Calculations on Mg2SiGeO6 in C2/m with rigid-ion Morse (force field) yield a unit cell volume of 181.0 Å³ and a number of formula units Z of 2.
With DFT (PBE), we obtain for YBCO-124 (Ba2YCu4O8) a unit cell volume (Z = 2) of 415.2 Å³.